Zr2MoAu in Fm-3m, +1% biaxial strain in the (001) plane by hybrid DFT (HSE06) -> theoretical band gap 0.00 eV
BaAu2GaAl in I-4m2 by DFT (r2SCAN) -> theoretical band gap 0.00 eV